At the PBEsol level, B1 Ga1 In4 N6 [#143] shows a volume of the unit cell (Z = 1) of 153.1 Å³ and a volume per atom of 12.76 Å³.